Simulation summary

Q: What does r2SCAN+rVV10 shifted to the HSE06 gap give for Cs2CdBr2F2 (I4/mmm)?
A: The no(589 nm) is 1.71 and the refractive index for 589 nm light polarised parallel to the c-axis is 1.81.

Task: estimate the r2SCAN shifted to the HSE06 gap result for Ca2ScInO5 (Cmc21).
Answer: refractive index na at 589 nm 1.96, refractive index along the b axis at 589 nm 1.94 and refractive index for 589 nm light polarised parallel to the c-axis 1.93